{"formula": "Ca8PtGe15O40", "sg": "P2", "case": "gap: own, wavelength: 589, thickness: 500", "xc": "r²SCAN with independent particles and r²SCANh's gap, where absorption reaches 1 per μm", "remark": "by direct transitions alone, 0.38 eV above the indirect gap", "optical absorption edge taken at α = 1 μm⁻¹ [eV]": 4.38}
{"formula": "GdAu3O6", "sg": "I4_1/a", "case": "gap: HSE06, wavelength: 589, thickness: 500", "xc": "r²SCAN with independent particles and HSE06's gap, where absorption reaches 1 per μm", "remark": "0.39 eV above the gap", "optical absorption edge taken at α = 1 μm⁻¹ [eV]": 3.29}